First-principles data

* BaCrMg₂N₄ (Pmn2₁): HSE calculated minimum direct band gap 2.64 eV, calculated fundamental gap including spin–orbit effects 2.60 eV
* CsIrS₂ (P6₃/mmc): GGA-PBEsol reciprocal of the direction-averaged inverse hole effective mass 0.772 m_e, shear modulus (VRH average) 44.32 GPa, E_Hill 111.7 GPa, elastic stiffness constant C11 169.5 GPa, elastic stiffness constant C12 61.47 GPa
* Au₃CsS₂ (P3̄m1): r²SCAN+rVV10 Bader partial charge averaged over Cs sites 0.83 e, Bader partial charge averaged over Au sites 0.04 e, Bader partial charge averaged over S sites -0.47 e
* ScIn2Se4 (R-3m): r²SCAN+rVV10 mean atomic volume 27.4 Å^3/atom
* K₃La₃O₈Zr (R3̄m): r²SCAN energy spacing of the two uppermost valence bands 0.00 eV
* ClMoO₄Sc (C2/m): r²SCAN E_above_hull 0.0 meV per atom, atomization energy per atom 5.82 eV atom⁻¹, density ρ 3.01 g/cm3
* CoCrMnO₄ (P4₁22): r²SCAN+U mean atomic volume 10.3 Å^3/atom
* H₄Li₂Pd (I4/mmm): r²SCAN shifted to the HSE06 gap refractive index at 589 nm (E ⊥ c) 2.19, refractive index along the c axis at 589 nm 2.18
* Ag₃MnPd₁₂ (P4/mmm): r²SCAN + SOC magnetocrystalline anisotropy constant -0.073 MJ/m³, MAE -0.11 meV per magnetic atom, spin contribution to the magnetization 0.30 T
* AsF₇Pb (P1̄): r²SCAN+rVV10 shear modulus G 20.1 GPa, elastic modulus (E) 51.8 GPa, lateral contraction ratio ν 0.29, density ρ 6.04 g/cm3, modulus of hydrostatic compression 40.0 GPa, AU 1.0
* Ba₂NdO₆Sb (R3̄), La substitutional on Ba (La(Ba)): HSE (remark: 4f levels left out) (+/-) defect level above the top of the valence band 4.37 eV, (+/-) defect level below the bottom of the conduction band 1.35 eV
* a-Sc₀.₈Si₀.₂O₁.₆/Si gate stack: r²SCAN with hybrid band edges (remark: a learned potential made the glass; this method failed its lab check) CBO (Sc₀.₈Si₀.₂O₁.₆ relative to Si) 2.011 eV, VBO (barrier for holes) 3.358 eV
* Ga₄Mg (Imma): r²SCAN Ga 4s projected DOS at the Fermi level (states/eV per Ga atom) 0.10, Ga 4p projected DOS at the Fermi level (states/eV per Ga atom) 0.32
* zinc-blende iron mononitride (110), non-spin-polarized: GGA-PBEsol work function 5.11 eV
* double perovskite lanthanum zinc titanate: r²SCAN + SOC spin splitting of the valence band 0.00 meV, valence-band spin-splitting coefficient α 0.00 eV Å, SOC-induced conduction-band spin splitting 0.00 meV, CB spin-splitting coefficient α 0.00 eV Å
* BaMg5Ga3 (Cmcm): r²SCAN formation enthalpy -0.26 eV atom⁻¹
* Na4PbGe2S6 (C2): r²SCAN conduction-band effective mass along b 0.44 m_e, effective electron mass in the a direction 0.46 m_e, effective mass of electrons along the ab-plane normal 1.6 m_e
* Hf (Im-3m): r²SCAN formation enthalpy 0.21 eV atom⁻¹
* AsLa₂Pt₃ (Fmmm), Bi substitutional on As (Bi(As)), 1-in-6 replacement: vdW-DF2 (remark: doubtful: it includes the strain energy of another functional's geometry) substitutional energy 1.22 eV
* Ba₂Na₃Si₂ (C2/m): r²SCAN shear modulus G 8 GPa, elastic modulus (E) 20 GPa
* BaSn2Te3 (P-3m1), P3m1 order with 17% unlike pairs: HSE formation enthalpy -0.82 eV atom⁻¹
* Al₄BaCoSi₂ (P4/mmm): r²SCAN calculated E_gap 0.00 eV
* BaMn(SeO4)2 (R-3): r²SCAN+U C11 101 GPa, C12 36.8 GPa, C13 35.8 GPa, C33 59.2 GPa, C44 34.2 GPa, C14 12.9 GPa
* AlIrMgTi (F4̄3m), 300 K: r²SCAN phonon frequency at which cumulative κ_lat reaches 50% of the total 73 cm-1, phonon frequency at which cumulative κ_lat reaches 90% of the total 208 cm-1
* hexagonal MoS₂(0001) on trigonal MgCl₂(0001): r²SCAN+rVV10 work of separation W_sep 0.227 J/m2, minimum distance across the interface d_min 3.50 angstrom, dipole-induced potential shift at the interface 0.0797 eV
* orthorhombic P(010)/trirutile MgTa₂O₆(101): r²SCAN+rVV10 with HSE06 band edges VBO (P − MgTa₂O₆) 2.76 eV, CBO (P − MgTa₂O₆) -1.29 eV
* Ba₂GePt₈ (Amm2): r²SCAN electric field gradient Vzz at Ba 5.38 ×10²¹ V/m², EFG asymmetry parameter η at the Ba site 0.39, absolute value of the nuclear quadrupole coupling constant of barium 30.7 MHz, highest pure quadrupole resonance frequency of barium 15.7 MHz, electric field gradient Vzz at Ge -7.02 ×10²¹ V/m², EFG asymmetry parameter η at the Ge site 0.52
* AgCu₃ (C2/c): r²SCAN average Bader volume of Cu 12.2 Å3, average Bader volume of Ag 15.4 Å3
* a-MgTiO₃/GaN gate stack: r²SCAN with hybrid band edges (remark: a learned potential made the glass) VBO (barrier for holes) 1.194 eV
* glassy Te₀.₅₆As₀.₃Se₀.₁₄: r²SCAN+rVV10 (remark: a learned potential made the glass; this method failed its lab check; its conductivities tend to be low) harmonic (Allen-Feldman) thermal conductivity at 100 K 0.128 W m-1 K-1, harmonic (Allen-Feldman) thermal conductivity at 150 K 0.132 W m-1 K-1, harmonic (Allen-Feldman) thermal conductivity at 200 K 0.134 W m-1 K-1, harmonic (Allen-Feldman) thermal conductivity at 250 K 0.135 W m-1 K-1, harmonic (Allen-Feldman) thermal conductivity at 400 K 0.135 W m-1 K-1, harmonic (Allen-Feldman) thermal conductivity at 500 K 0.136 W m-1 K-1
* Br₈CdKPu₂ (P2/m): r²SCAN+rVV10 net spin moment 0.92 Bohr magnetons per atom
* BiCl₄I (C2/c): r²SCAN+D4 net spin moment 0.00 Bohr magnetons per atom